Computed values

With r2SCAN+U, we obtain for LiNbO3-type NiTiO3 a unit cell volume (hexagonal axes, Z = 6) of 303.3 Å³ and a volume per atom of 10.11 Å³.
Calculations on K2LiScAs2 (Ibam) with HSEsol yield a unit cell volume (24 atoms) of 638.4 Å³ and a volume per atom of 26.60 Å³.